Computed values

r2SCAN meta-GGA gives AlTaY in P4/nmm a width of the energy range where the principal components of Re ε differ in sign of 0.00 eV and a mean imaginary part of the interband dielectric function from 800 to 2500 nm of 33.
r2SCAN meta-GGA predicts that Al₃InN₄ in P3m1 (+2.4% (0001) biaxial strain, out-of-plane dimension fixed) has a calculated lowest direct bandgap of 1.862 eV.
HSE06 hybrid DFT gives the neutral V_Te defect in Ag₃Te in Pm3̄m (supercell size: 32 atoms, chemical potential limit: Ag-rich) (remark: doubtful: it includes the strain energy of another functional's geometry) a formation enthalpy of 1.1 eV.
r2SCAN with HSE06 band edges gives a vanadium interstitial in α-zinc pyrovanadate (remark: further charges may be stable) a (3+/2+) thermodynamic transition level above the valence band edge of 2.22 eV, a (3+/2+) thermodynamic transition level below the conduction band edge of 1.82 eV, a (2+/1+) thermodynamic transition level above the valence band edge of 2.67 eV and a (2+/1+) thermodynamic transition level below the conduction band edge of 1.36 eV.
HSE06 hybrid DFT gives MnTiP₂O₈ in P2₁/m a magnitude of the largest Mn magnetic moment within atomic spheres of 4.15 μ_B.
r2SCAN meta-GGA gives WTi in P2₁/m a mean Bader charge on titanium atoms of 0.95 e and a mean Bader charge on tungsten atoms of -0.95 e.
r2SCAN meta-GGA gives Zn₁₂Ca in I4/mmm an average volume per atom of 15 Å³ per atom.
Boltzmann equation in r2SCAN+U gives CuGd₃O₆ in P1̄ (temperature: 300) (remark: without scattering by spins) an average lattice thermal conductivity at 300 K (r2SCAN+U) of 3.65 W/m-K, a κ_lat along the lowest-conductivity axis (T = 300 K, BTE, r²SCAN+U) of 3.06 W/m-K and a ratio of maximum to minimum directional lattice thermal conductivity at 300 K from the Boltzmann transport equation with r2SCAN+U of 1.32.
r2SCAN meta-GGA gives AgCu₄Sr₂As₃ in P4̄m2 an ωp of 3.28 eV, a root-mean-square Fermi velocity of 5.53 ×10⁵ m/s, a ρ·λ of 28.2 ×10⁻¹⁶ Ω m², a minimum plasma energy ħω_p of 1.65 eV, a ħω_p (max) of 3.84 eV and a best-axis ρλ of 21.4 ×10⁻¹⁶ Ω m².
r2SCAN meta-GGA predicts that TiTaNb in P3m1 has an elastic modulus c11 of 233 GPa, an elastic modulus c12 of 141 GPa, an elastic modulus c13 of 104 GPa, an elastic modulus c33 of 218 GPa and an elastic modulus c44 of 48.3 GPa.
r2SCAN meta-GGA gives Al5As2PSe3 in Pmm2 (at 600 K) a cubic anharmonic force as a percentage of the harmonic force at classical thermal displacements of 23, a four-phonon percentage of the total scattering rate of heat-carrying phonons of 22 and a coherence contribution to lattice thermal conductivity in percent of 2.
r2SCAN meta-GGA predicts that AlCuAgLu in F4̄3m has a ΔHf of -0.3 eV per atom.